Simulation summary

Compound  Symmetry  Functional  Remark  Result
Ra2PBr  No. 166  r²SCAN+rVV10 shifted to the HSE06 gap  -  calculated onset above band gap 0.02 eV; onset of direct absorption at 10 per μm 2.65 eV; direct absorption at 589 nm 3.8 per μm; efficiency of an ideal solar cell 0.5 μm thick by direct absorption 23.4 %
BaAl2SnS6  C2/c  r²SCAN+rVV10 shifted to the HSE06 gap  -  calculated onset above band gap 0.09 eV; onset of direct absorption at 10 per μm 2.57 eV; direct absorption at 589 nm 2.2 per μm; efficiency of an ideal solar cell 0.5 μm thick by direct absorption 25.4 %
Sr2VMoO6  No. 65  r²SCAN+U shifted to the HSE06 gap  -  calculated onset above band gap 0.52 eV; onset of direct absorption at 10 per μm 1.24 eV; efficiency of an ideal solar cell 0.5 μm thick by direct absorption 13.2 %
Cs2PbThS4  No. 10  r²SCAN+rVV10 shifted to the HSE06 gap  -  calculated onset above band gap 0.92 eV; onset of direct absorption at 10 per μm 3.65 eV; direct absorption at 589 nm 0.00 per μm; efficiency of an ideal solar cell 0.5 μm thick by direct absorption 2.2 %
AgSb3S5  No. 12  r²SCAN shifted to the HSE06 gap  -  calculated onset above band gap 0.33 eV; onset of direct absorption at 10 per μm 1.58 eV; direct absorption at 589 nm 35 per μm; efficiency of an ideal solar cell 0.5 μm thick by direct absorption 18.2 %
ThFeAsN  No. 129  r²SCAN shifted to the HSE06 gap  -  calculated onset above band gap 0.00 eV; onset of direct absorption at 10 per μm 1.78 eV; direct absorption at 589 nm 29 per μm; efficiency of an ideal solar cell 0.5 μm thick by direct absorption 31.5 %
C30H22N2S6  P-1  r²SCAN+rVV10 shifted to the HSE06 gap  -  calculated onset above band gap 0.01 eV; onset of direct absorption at 10 per μm 1.63 eV; direct absorption at 589 nm 3.9 per μm; efficiency of an ideal solar cell 0.5 μm thick by direct absorption 14.8 %
BaPdSc2Se4  Cmcm  r²SCAN shifted to the HSE06 gap  -  calculated onset above band gap 0.18 eV; onset of direct absorption at 10 per μm 2.15 eV; direct absorption at 589 nm 8.8 per μm; efficiency of an ideal solar cell 0.5 μm thick by direct absorption 27.3 %
C6H7IN2S  No. 2  r²SCAN+rVV10 shifted to the HSE06 gap  -  calculated onset above band gap 0.11 eV; onset of direct absorption at 10 per μm 2.85 eV; direct absorption at 589 nm 0.00 per μm; efficiency of an ideal solar cell 0.5 μm thick by direct absorption 14.3 %
Sc2CF2  No. 164  r²SCAN+rVV10 shifted to the HSE06 gap  -  calculated onset above band gap 0.53 eV; onset of direct absorption at 10 per μm 2.44 eV; direct absorption at 589 nm 0.00 per μm; efficiency of an ideal solar cell 0.5 μm thick by direct absorption 10.9 %
Th9PaO20  No. 2  r²SCAN shifted to the HSE06 gap  -  calculated onset above band gap 0.08 eV; onset of direct absorption at 10 per μm 7.05 eV; direct absorption at 589 nm 0.00 per μm; efficiency of an ideal solar cell 0.5 μm thick by direct absorption 11.3 %
PrTeCl  No. 129  r²SCAN+rVV10 shifted to the HSE06 gap  4f levels left out  calculated onset above band gap 0.34 eV; onset of direct absorption at 10 per μm 2.71 eV; direct absorption at 589 nm 2.7 per μm; efficiency of an ideal solar cell 0.5 μm thick by direct absorption 23.1 %
La2MgH8  No. 71  r²SCAN shifted to the HSE06 gap  -  calculated onset above band gap 1.07 eV; onset of direct absorption at 10 per μm 3.26 eV; direct absorption at 589 nm 0.00 per μm; efficiency of an ideal solar cell 0.5 μm thick by direct absorption 1.7 %
Ag2Mg2SeO6  C2/m  r²SCAN shifted to the HSE06 gap  -  calculated onset above band gap 1.46 eV; onset of direct absorption at 10 per μm 4.42 eV; direct absorption at 589 nm 0.00 per μm; efficiency of an ideal solar cell 0.5 μm thick by direct absorption 3.9 %
C9H8ClN9O6  No. 2  r²SCAN+rVV10 shifted to the HSE06 gap  -  calculated onset above band gap 0.01 eV; onset of direct absorption at 10 per μm 2.57 eV; direct absorption at 589 nm 0.00 per μm; efficiency of an ideal solar cell 0.5 μm thick by direct absorption 11.5 %
NaCuPaS3  Cmcm  r²SCAN shifted to the HSE06 gap  -  calculated onset above band gap 0.12 eV; direct absorption at 589 nm 0.89 per μm; efficiency of an ideal solar cell 0.5 μm thick by direct absorption 17.5 %
VO2  Pca21  r²SCAN+U shifted to the HSE06 gap  -  calculated onset above band gap 0.12 eV; onset of direct absorption at 10 per μm 2.35 eV; direct absorption at 589 nm 0.00 per μm; efficiency of an ideal solar cell 0.5 μm thick by direct absorption 17.9 %
SrAu2GeS4  No. 23  r²SCAN+rVV10 shifted to the HSE06 gap  -  calculated onset above band gap 1.32 eV; onset of direct absorption at 10 per μm 3.15 eV; direct absorption at 589 nm 0.30 per μm; efficiency of an ideal solar cell 0.5 μm thick by direct absorption 7.9 %
Rb2PuO2Br4  C2/m  r²SCAN+rVV10 shifted to the HSE06 gap  -  calculated onset above band gap 0.25 eV; onset of direct absorption at 10 per μm 2.87 eV; direct absorption at 589 nm 0.00 per μm; efficiency of an ideal solar cell 0.5 μm thick by direct absorption 13.5 %
Bi2SbS4Br  No. 12  r²SCAN+rVV10 shifted to the HSE06 gap  -  calculated onset above band gap 0.57 eV; onset of direct absorption at 10 per μm 1.58 eV; direct absorption at 589 nm 20 per μm; efficiency of an ideal solar cell 0.5 μm thick by direct absorption 12.5 %
Ca2SnS3  No. 71  r²SCAN shifted to the HSE06 gap  -  calculated onset above band gap 0.03 eV; onset of direct absorption at 10 per μm 2.14 eV; efficiency of an ideal solar cell 0.5 μm thick by direct absorption 22.7 %
ordered Rb1.5Na0.5AuAs  No. 6  r²SCAN+rVV10 shifted to the HSE06 gap  -  calculated onset above band gap 0.36 eV; onset of direct absorption at 10 per μm 2.17 eV; direct absorption at 589 nm 7.5 per μm; efficiency of an ideal solar cell 0.5 μm thick by direct absorption 23.9 %
CsRbNaAs  No. 164  r²SCAN+rVV10 shifted to the HSE06 gap  -  calculated onset above band gap 0.27 eV; onset of direct absorption at 10 per μm 1.88 eV; direct absorption at 589 nm 30 per μm; efficiency of an ideal solar cell 0.5 μm thick by direct absorption 22.4 %
Cs2OsBr2F4  No. 69  r²SCAN+rVV10 shifted to the HSE06 gap  -  calculated onset above band gap 1.31 eV; onset of direct absorption at 10 per μm 3.27 eV; direct absorption at 589 nm 0.016 per μm; efficiency of an ideal solar cell 0.5 μm thick by direct absorption 0.9 %